Task: estimate the HSE06 result for CaNb2O6 (Pbcn).
Answer: calculated least direct gap 5.35 eV

Q: What does r2SCAN give for TcI<sub>2</sub>Cl<sub>2</sub> (#13)?
A: The net magnetic moment is 0.00 μB/atom.

Q: What does PBE give for Ru<sub>2</sub>GeSi (#123)?
A: The lowest optical phonon at the zone centre (negative if imaginary) is 109.6 cm⁻¹.

Q: What does HSE06+D3 give for Zn2P2S6 (C2/m)?
A: The net magnetic moment is 0.00 μB/atom.

Experimentally, WK2O4 (C2/m) has a density of 4.208 g/cm³ (monoclinic).
Q: What does r2SCAN give for WK<sub>2</sub>O<sub>4</sub> (#12)?
A: The density is 4.24 g/cm³, the energy above competing phases is -105 meV/atom and the cohesive energy is 5.38 eV/atom.

Q: What does r2SCAN give for CuSrGeSi<sub>2</sub> (#107)?
A: The density is 4.99 g/cm³, the cohesive energy is 4.05 eV/atom and the states at Fermi level is 0.18 per eV per atom.

Task: estimate the r2SCAN result for IrAgO<sub>3</sub> (#227).
Answer: density 9.07 g/cm³, energy above competing phases 30 meV/atom, cohesive energy 4.31 eV/atom and states at Fermi level 0.28 per eV per atom

Q: What does r2SCAN+rVV10 give for NaCN (#44)?
A: The volume is 15.5 Å³/atom.